Calculated properties

| formula | space group | theory | linear specific heat coefficient γ [mJ/(mol K²)] |
|---|---|---|---|
| RhSbTe | Pmn2$_1$, no. 31 | PBEsol+DMFT | 1.137 |